DFT results

When Hf3Te2 [I4/mmm] (+1.2% biaxial strain in the (001) plane) is calculated with HSE12, the calculated electronic band gap is 0.00 eV.
When trigonal cadmium mercury beryllium telluride (Cd3HgBe2Te6) [P3m1] is calculated with CAM-B3LYP, the calculated electronic band gap is 3.67 eV.
We ran HSE06 on orthorhombic ordered In0.25Al0.75P [Pmn21] and found that its calculated electronic band gap is 2.42 eV.
When LiMnAlF6 [P-31c] is calculated with HSE06, the calculated electronic band gap is 6.79 eV.
We ran r²SCAN on rhombohedral PbSnSSe [R3m] (-3% biaxial strain in the (0001) plane) (remark: doubtful) and found that its calculated electronic band gap is 0.00 eV.
We ran HSE06 on La2MgSnO6 [P21/c] and found that its calculated electronic band gap is 5.78 eV.
When monoclinic ordered WTe0.5Se1.5 [Pm] is calculated with HSE06, the calculated electronic band gap is 0.09 eV.
We ran HSE06 on rhombohedral B2AsBi [R3m] (-1% uniaxial strain along [11-20]) and found that its calculated electronic band gap is 0.69 eV.
We ran PBEsol on anatase-type zirconium oxide [I41/amd] and found that its calculated electronic band gap is 3.89 eV. Experiment gives ZrO2 (phase not stated) a band gap of 5.8 eV (indirect).
We ran HSE06 on trigonal CsPtTeO6 [P312] and found that its calculated electronic band gap is 1.15 eV.
We ran HSE06 on rhombohedral strontium yttrium scandium telluride (Sr3Y3ScTe8) [R-3m] and found that its calculated electronic band gap is 0.00 eV.
When orthorhombic strontium lanthanum tantalum nitride (Sr2LaTaN4) [Pmn21] is calculated with HSE06, the calculated electronic band gap is 2.78 eV.
We ran HSE06 on orthorhombic Nb-Pd-Au compound NbPd6Au5 [Cmmm] and found that its calculated electronic band gap is 0.00 eV.
When tetragonal Sr2SeH2 [I4/mmm] (+4.5% shear strain between [110] and [001]) is calculated with PBEsol, the calculated electronic band gap is 2.11 eV.
We ran r²SCAN on Ra2CeOsO6 [P63/mmc] and found that its calculated electronic band gap is 0.19 eV.
When a (100) film of Rh2CoSe6 (about 9 Å thick (on the ordered crystal's own axes), with Te for the outermost Se) is calculated with HSEsol+SOC, the calculated electronic band gap is 0.00 eV.